Task: estimate the DFT-r2SCAN result for orthorhombic MnFe3B5 in No. 63.
Answer: max. atomic moment 2.40 μ_B, μ_0M_s 0.00 T, magnitude of the spin polarisation of the Fermi-level density of states 0.00 % and E(lowest non-FM order) − E(FM) -5 meV per magnetic atom

Task: estimate the r²SCAN+rVV10 shifted to the HSE06 gap result for Na4Dy3ErSe8 in R-3m (remark: 4f levels left out).
Answer: calculated absorption onset relative to the band gap 0.95 eV, threshold energy for direct absorption of 10 per micrometer 3.65 eV, direct optical absorption coefficient α at λ = 589 nm 0.00 per μm and maximum theoretical PV efficiency for a 0.5-micrometer-thick absorber (direct absorption only) 0.8 %

Q: What does r²SCAN+rVV10 with HSE06 band edges give for Fm-3m Cu(100) on Ama2 Sr2GeSe4(010) (remark: this method failed a lab check: a barrier's change between two metals on one substrate)?
A: The electron injection barrier is 0.643 eV and the hole injection barrier is 1.99 eV.

Task: estimate the DFT-r2SCAN result for CaReO4Cl·2H2O in Cmcm.
Answer: energy offset between the first and second valence bands 0.00 eV